DFT results

At the r2SCAN level, Ba3CoON2 in P4/mmm shows a V_zz at the Co nucleus of -26.1 ×10²¹ V/m², an EFG asymmetry parameter η at the Co site of 0.01, an absolute value of the nuclear quadrupole coupling constant of cobalt of 265 MHz, a Co NQR frequency ν_NQR (highest line) of 56.8 MHz, a V_zz at the O nucleus of -1.48 ×10²¹ V/m² and an EFG asymmetry parameter η at the O site of 0.01.